Computed values

Q: What does r2SCAN+U+rVV10 give for Tl2ZnMnBr6 (I4, no. 79)?
A: The energy above the hull (EAH) is 58 meV/atom, the crystallographic density D_x is 5.90 g/cm³ and the SOC-corrected formation energy is -0.984 eV atom⁻¹.